DFT results

C₁₆Co₂F₂₄S₈ (space group P1̄); rVV10; unit-cell volume 699.8 Å³; number of formula units Z 1; volume per atom 14.00 Å³
Sr2Mg(OH)6 (space group P21/c); r²SCAN; unit-cell volume (Z = 2) 285.9 Å³; volume per atom 9.530 Å³